First-principles data

At the HISS level, PbLi2GeS3Se (space group Cm) ((010) plane strained biaxially by -2%) shows a computed band gap of 3.0 eV. According to GW (G₀W₀@HSE06), Pr17Dy6SbO36 (space group P1) (start: HSE06) (remark: 4f levels left out) has a computed band gap of 5.3 eV. According to hybrid DFT (HSE06), RhPd2Ag (space group R-3m) has a computed band gap of 0.0 eV. According to hybrid DFT (HSE06), ordered Ga0.75Al0.25As (space group I-42m) has a computed band gap of 1.7 eV. In the lab, Ga0.75Al0.25As (alloy, F-43m) shows a band gap of 1.81 eV (film, 300 K, direct, reflectivity). According to HSE12s, ordered In0.25Al0.75As0.5Sb0.5 (space group R3m) has a computed band gap of 1.1 eV. According to hybrid DFT (HSE06), ScNaAsPO7 (space group P1) has a computed band gap of 6.3 eV. According to hybrid DFT (HSE06), InCaKCl4 (space group I4mm) has a computed band gap of 4.4 eV. According to hybrid DFT (HSE06), AuRhNi14 (space group Amm2) has a computed band gap of 0.0 eV. At the hybrid DFT (HSE06) level, LiCuGa2Se4 (space group I-4) shows a computed band gap of 2.1 eV. According to hybrid DFT (HSE06), TiSi3C4 (space group P3m1) has a computed band gap of 1.7 eV. At the hybrid DFT (HSE06) level, ordered Mg0.4Hg0.4Zn0.2Se (space group R3m) shows a computed band gap of 0.9 eV. According to DFT (r2SCAN), SnAlMg4 (space group P4/mmm) has a computed band gap of 0.0 eV. At the r²SCAN+rVV10 level, Pt3Se2S4 (space group P3m1) shows a computed band gap of 0.4 eV. According to SCAN0, GaAl5P3Bi3 (space group Pmm2) (remark: doubtful) has a computed band gap of 0.8 eV. According to TPSSh, SnCa6O8 (space group Fm-3m) (P = 1.5 GPa) has a computed band gap of 4.5 eV. According to hybrid DFT (HSE06), Tl2CaGeSe4 (space group I-42m) (cell parameters taken from CaTl2SiSe4) has a computed band gap of 1.3 eV.